| Crystal | Symmetry | Method | Remark | Total spin moment per formula unit [μB] |
|---|---|---|---|---|
| Sb2SiO5 | C2/c | r²SCAN+rVV10 | - | 0.00 |
| ZnLaBa2 | P4mm | r²SCAN | - | 0.00 |
| AlFeCo2 | Cmcm | PBE+D2 | another spin order may be lower | 4.95 |
| Au3Pt4Cr | I4/mmm | BEEF-vdW | another spin order may be lower | 3.28 |
| MgCuZn2O4 | P-42m | GGA-PBEsol | another spin order may be lower | 1.00 |
| MnAl7Nb8O31F | P1 | r²SCAN | the magnetic order is undecided | 5.00 |
| ZnGa2SeS3 | Pnma | HSE06+D3 | - | 0.00 |
| KPd2O3 | R-3m | r²SCAN | - | 0.00 |
| GaNiAcLaO6 | Cm | r²SCAN+U | - | 1.0 |
| Ir4Zn4Cr | Cm | optB86b-vdW | another spin order may be lower | 1.52 |
| In2RbBrCl2 | Immm | optB86b-vdW | - | 0.00 |
| Sn4InPb11Te16 | Cm | HSEsol | - | 0.00 |
| Y3Pt4Si4 | Immm | r²SCAN | - | 0.00 |
| TaIn3F6 | P-31m | r²SCAN+rVV10 | - | 0.00 |
| LiTi3O6 | P-3m1 | GGA-PBEsol | another spin order may be lower | 0.98 |
| Sb2V4O11 | C2/m | PBE+U | another spin order may be lower | 3.99 |
| Co3Se2 | P42/nnm | r²SCAN | - | 0.00 |
| NiMnNa4Cl8 | P2/m | r²SCAN | another spin order may be lower | 7.0 |
| Ti2CrPd | P4/mmm | r²SCAN | - | 0.3 |
| PoS2 | R-3m | r²SCAN+D4 | - | 0.00 |
| Ti4CoCu8Al3 | P4/mmm | PBEsol+SOC | another spin order may be lower | 3.71 |
| Cr3Si4As2 | C222 | GGA-PBEsol | another spin order may be lower | 1.42 |
| Co2PdRuGe4 | Pm | GGA-PBE | another spin order may be lower | 1.01 |
| Al9BAsN9 | P3m1 | r²SCAN+rVV10 | - | 0.00 |
| CsNb4O10 | C2/m | r²SCAN | - | 0.00 |
| ilmenite FeTiO3 | R-3 | GGA-PBE | - | 4.0 |
| VNb3S8 | Imm2 | HSE06+D3(BJ) | another spin order may be lower | 3.75 |
| IrK3O4 | I4/mmm | r²SCAN | - | 2.0 |
| neodymium hafnate | Fd-3m | LDA+U | other calculations of this phase find no net moment | 6.00 |
| Ni12Ti | I4/mmm | r²SCAN | - | 6.10 |
| Al2Cr2Na2O7 | Cc | r²SCAN | another spin order may be lower | 6.01 |
| Eu2H3Cl | P-3m1 | DFT-LDA | - | 13.99 |